Calculated properties

According to r²SCAN, K₂TeCl₄ (space group #139) has a volume of the conventional unit cell (14 atoms) of 437.6 Å³.

According to r2SCAN+rVV10, SnSb₂O₈H₂ (space group #12) has a cell volume (Z = 2) of 275.3 Å³.

At the PBE+D3 level, Mo₅Ge₃ (space group #193) shows a unit cell volume of 240.0 Å³ and a number of formula units Z of 2.

According to PET-OMAD-S (machine-learned potential), ordered Sn₀.₄Ge₀.₆Se₀.₆Te₀.₄ (space group #160) has a unit cell volume (hexagonal axes) of 760.9 Å³ and a number of atoms in the cell of 30.

According to DFT-LDA, CdGa2S4 (space group Fd-3m) has a unit-cell volume (Z = 8) of 1086 Å³.

According to optB88-vdW, Cs₄GeP₄Se₁₂ (space group #29) has a volume of the conventional unit cell (84 atoms) of 2690 Å³.

At the r²SCAN level, AlGa₄CuTe₈ (space group #111) shows a conventional cell volume (14 atoms) of 426.5 Å³.

According to r2SCAN+U, MgCoPdO4 (space group Imma) has a unit cell volume (28 atoms) of 310.2 Å³ and a volume per atom of 11.08 Å³.

At the GGA-PBEsol level, MoO₃ (space group #113) shows a unit cell volume (16 atoms) of 224.2 Å³.

According to SevenNet-0 (machine-learned potential), InCuPtMg (space group #216) has a conventional cell volume (16 atoms) of 266.0 Å³.

At the r²SCAN level, WHf₃Ti₂C₃ (space group #156) shows a conventional cell volume of 131.3 Å³ and a number of atoms in the cell of 9.

According to PET-MAD-S 1.6 (machine-learned potential), TiRu₂Nb (space group #225) has a cell volume V of 245.7 Å³ and a number of formula units Z of 4.